DFT results

Compound & Symmetry & System & Functional & Remark & Result & experiment \\
\hline
Hf2ZrGeO8 & P-42m & - & DFT-r2SCAN & - & V/N 10.6 A^3/atom & - \\
AuBr$_2$ & No. 2 & - & r2SCAN+rVV10 & - & conduction-band density-of-states effective mass 2.1 m0; N$_c$ at 300 K 7.9e+19 per cm³; energy distance from the lowest conduction band to the next 0.03 eV; m$_h$* 2.1 m0; effective hole mass for density of states calculations 3.2 m0; N$_v$ at 300 K 1.4e+20 per cm³ & - \\
MnMoS4 & P-6m2 & - & r2SCAN+rVV10 & - & C$_{11}$ 178 GPa; C$_{12}$ 44.0 GPa; C$_{13}$ 13.5 GPa; C$_{33}$ 41.3 GPa; C$_{44}$ 12.9 GPa & - \\
cubic CdTe(110) covered by orthorhombic BaAu$_2$P$_4$(001) & - & - & r2SCAN+rVV10 & - & shortest interfacial contact distance 2.53 Å & - \\
CrRb$_3$Cl$_6$ & No. 167 & - & r2SCAN+U+rVV10 shifted to the HSE06 gap & - & refractive index n (λ → ∞) 1.66; ε$_{inf}$ 2.75; real part of the complex refractive index at 589 nm 1.69; long-wavelength birefringence 0.007; birefringence Δn at 589 nm 0.007; Abbe number V$_d$ 30 & - \\
orthorhombic ZnSb & No. 61 & holes & r2SCAN+SOC & The undoped crystal's own electrons and holes change the coefficient by 10 μV/K or more up to 10¹⁹ per cm³ at 600 K and up to 10¹⁹ at 900 K, and the second set's often at heavier doping and lower temperature too. Those values, of which some even have their sign reversed, hang on the gap, and on giving electrons and holes the same relaxation time. r2SCAN usually makes a gap too narrow. HSE06 gives these bands a gap of 0.57 eV & S at carrier concentration 1e+18 cm⁻³ and T = 900 K -54 μV/K; S at carrier concentration 1e+19 cm⁻³ and T = 900 K 115 μV/K; S at carrier concentration 1e+20 cm⁻³ and T = 900 K 147 μV/K & - \\
Al$_2$BaAs$_2$ & No. 14 & - & DFT (LDA) & - & formation enthalpy -0.73 eV per atom & - \\
CdRb$_2$AsH & No. 11 & - & r2SCAN+rVV10 & - & EFG tensor eigenvalue V$_{zz}$ for Cd 27.7 ×10²¹ V/m²; EFG asymmetry parameter η at the Cd site 0.20; EFG tensor eigenvalue V$_{zz}$ for As 8.32 ×10²¹ V/m²; EFG asymmetry parameter η at the As site 0.95; absolute value of eQV_zz/h at the arsenic nucleus 62.5 MHz; highest zero-field quadrupole resonance frequency of the As nuclei 35.7 MHz & - \\
Ti$_4$N$_5$ & No. 87 & - & DFT-r2SCAN & - & (1/ρ)(dρ/dT) at 300 K 0.41 % per K; electrical resistivity at 77 K 10 uOhm cm; lowest 8 nm nanowire resistivity among the three axes at 300 K 80 uOhm cm; electronic mean free path λ at T = 300 K weighted by contribution to the current 2.9 nm; Drude lifetime τ$_D$ at T = 300 K 5.1 fs; κ$_e$ (Wiedemann–Franz, 300 K) 9.6 W m-1 K-1 & - \\
KMg5InO7 & P2/m & - & r2SCAN+rVV10 & - & net magnetic moment μ 0.00 μB per atom & - \\
L12 PtFe$_3$ & - & - & PBEsol+SOC & - & net magnetic moment μ 2.01 μB per atom & saturation moment per atom 2.2 μB (Cu3Au (L1_2) type, ordered, extrapolated to 0 K, magnetization) \\
Hg$_2$PbCs$_2$Te$_4$ & No. 12 & - & r2SCAN+rVV10 & - & conduction-band effective mass 0.38 m0 & - \\
TlCr3S5 & C2/m & - & DFT-r2SCAN & - & centroid of the occupied S 3p PDOS (E$_{VBM}$ = 0) -3.31 eV & - \\
La8P4Se3 & C2/m & - & r2SCAN+rVV10 & - & average Bader volume of La 25.7 Å³; average Bader volume of P 32.9 Å³; average Bader volume of Se 32.8 Å³ & - \\
AlPt$_9$Ta$_2$ & No. 123 & neutral C interstitial, 24-atom supercell, referenced to the pure elements & WC & doubtful: it includes the strain energy of another functional's geometry & formation enthalpy 2.24 eV & - \\
Ca$_2$FeB$_2$O$_6$ & No. 12 & - & r2SCAN+U shifted to the HSE06 gap & - & refractive index at 589 nm at 15° to the c axis 1.79; n$_b$(589 nm) 1.82; principal refractive index at 589 nm (12° from a) 1.86 & - \\
MnNaPO$_4$ & No. 63 & - & r2SCAN+U & - & hole effective mass along the a axis 3.2 m0; hole effective mass along the b axis 8.7 m0; hole effective mass along the c axis 14 m0 & - \\
Pt$_3$Ru$_3$Ta$_2$ & No. 47 & - & DFT-r2SCAN & - & N(E$_F$) 0.41 per eV per atom & - \\
MoP & No. 109 & - & DFT-r2SCAN & - & rms displacement of Mo along c at 298 K 0.056 Å; u$_{rms}$ of Mo perpendicular to c at 298 K 0.051 Å; rms displacement of P along c at 298 K 0.059 Å; u$_{rms}$ of P perpendicular to c at 298 K 0.058 Å & - \\
CrMoF6 & R-3 & - & r2SCAN+U & - & net magnetic moment μ 0.00 μB per atom & - \\
BiBa$_2$O$_4$ & No. 5 & - & DFT-r2SCAN & - & highest electromechanical coupling k² in the thickness-shear mode 0.1 %; maximum clamped-film piezoelectric constant e$_{31}$,f 0.14 C/m2; highest piezoelectric harvester figure of merit 0.1 GPa & - \\
SrMo$_2$O$_{16}$P$_4$ & No. 14 & 300 K & r2SCAN+U & - & phonon frequency below which 50% of the heat is carried for a grain size of 100 nm 61 1/cm; phonon frequency below which 90% of the heat is carried for a grain size of 100 nm 231 1/cm & - \\
Ag$_3$Ca$_5$ & No. 140 & (110) face, Ca$_4$Ag$_2$-terminated, with Ag beneath & DFT-r2SCAN & - & vacuum work function 2.97 eV & - \\
Cu$_2$TaSrAs$_3$ & No. 160 & - & DFT-r2SCAN & - & net magnetic moment μ 0.00 μB per atom & - \\
AgPd$_2$Ba$_2$ & No. 15 & - & DFT-r2SCAN & - & avg. Im ε$_{inter}$ for λ from 800 to 2500 nm 23 & - \\
PtSc7Br12 & R-3 & - & DFT-HSE06 & - & highest Sc on-site moment magnitude within atom-centered spheres 0.62 Bohr magnetons & - \\
Ge4SSe2Te & P4mm & - & PET-MAD-S 1.6 (machine-learned potential) & - & lowest zone-centre optic mode frequency (negative when imaginary) -127.8 1/cm & - \\
Ta$_3$Te & No. 223 & - & DFT-PBEsol & - & intrinsic resistivity at 300 K 36.5 uOhm cm & - \\
AlMn & No. 221 & biaxial ε$_∥$ = +1.6%, (001) plane & DFT (LDA) & - & net magnetic moment μ 0.88 μB per atom & - \\
m-HfO$_2$ & - & pair made of a C-for-O substitution and a Li interstitial & DFT-r2SCAN & the host may rearrange around C_O–Li_i(+7); C_O–Li_i(+7) may not be converged; the host may rearrange around C_O(+6); C_O(+6) may not be converged & complex binding energy for C$_\text{O}^{6+}$ + Li$_\text{i}^{1+}$ -> (C$_\text{O}$–Li$_\text{i}$)$^{7+}$ (energy cost of separating the pair) -0.89 eV & - \\
Pd$_5$Mn$_2$As & No. 55 & - & DFT-r2SCAN & - & Bader partial charge averaged over Mn sites 0.95 e; Bader partial charge averaged over Pd sites -0.38 e; Bader partial charge averaged over As sites -0.01 e & - \\
CAuClSe & No. 63 & - & r2SCAN0 & - & calculated energy band gap 3.85 eV & - \\